First-principles data

Compound	Symmetry	Method	Result
Mo2AsP	Imm2	DFT-r2SCAN	resistivity times mean free path along worst axis 14.3 ×10⁻¹⁶ Ω m²
ThCoGa	P-62m	DFT-r2SCAN	resistivity times mean free path along worst axis 22.5 ×10⁻¹⁶ Ω m²
LaCo2GaC	Cmcm	DFT-r2SCAN	resistivity times mean free path along worst axis 30.9 ×10⁻¹⁶ Ω m²
MnNi6Al	P4/mmm	DFT-r2SCAN	resistivity times mean free path along worst axis 10.2 ×10⁻¹⁶ Ω m²; spin polarisation of current 50 %
Y5SiSe4	I4/m	DFT-r2SCAN	resistivity times mean free path along worst axis 19.5 ×10⁻¹⁶ Ω m²
Cu14ZnGa	Amm2	DFT-r2SCAN	resistivity times mean free path along worst axis 9.01 ×10⁻¹⁶ Ω m²
MgNi2RhB	P4/mmm	DFT-r2SCAN	resistivity times mean free path along worst axis 133 ×10⁻¹⁶ Ω m²
Nb3MoIr4	Pmmm	DFT-r2SCAN	resistivity times mean free path along worst axis 9.91 ×10⁻¹⁶ Ω m²